Calculated properties

| Formula | Space group | Functional | Result |
|---|---|---|---|
| NiMn | R$\bar{3}$m | PET-OMat-S (machine-learned potential) | unit cell volume (hexagonal axes, 6 atoms) 64.48 Å³ |
| Ba$_8$PN$_3$I$_4$ | R$\bar{3}$m | r2SCAN+rVV10 | volume of the conventional unit cell (hexagonal axes) 1606 Å³; number of formula units Z 3; volume per atom 33.45 Å³ |
| HfSiO4 | C2 | MACE-MPA-0 (machine-learned potential) | unit-cell volume (Z = 4) 465.9 Å³ |
| In$_2$Ga$_2$N$_3$As | Pm | DFT (r2SCAN) | unit cell volume (Z = 1) 127.0 Å³ |
| KLiTaNbO$_6$ | F$\bar{4}$3m | DFT (LDA) | volume of the conventional unit cell 482.0 Å³; number of formula units Z 4 |
| ZrNi$_2$As$_2$ | I4/mmm | AM05 | cell volume V 146.1 Å³; number of atoms in the cell 10 |
| HfVS$_4$ | P2$_1$/m | DFT (r2SCAN) | volume of the conventional unit cell 220.2 Å³; number of atoms in the cell 12; volume per atom 18.35 Å³ |
| PbGeCSe | P3m1 | rev-vdW-DF2 | cell volume (4 atoms) 79.91 Å³ |
| CsFeCl$_3$·2H$_2$O | Pcca | r2SCAN+U | volume of the unit cell 742.7 Å³; number of formula units Z 4 |
| K$_4$ZnP$_2$ | R$\bar{3}$m | PET-MAD-S 1.6 (machine-learned potential) | unit cell volume (hexagonal axes, 21 atoms) 714.2 Å³; volume per atom 34.01 Å³ |
| CaO | Pm$\bar{3}$m | hybrid DFT (HSE06) | volume of the conventional unit cell 24.75 Å³; number of formula units Z 1 |
| Y$_5$In | P4/mmm | DFT (LDA) | volume of the unit cell 168.7 Å³; number of formula units Z 1 |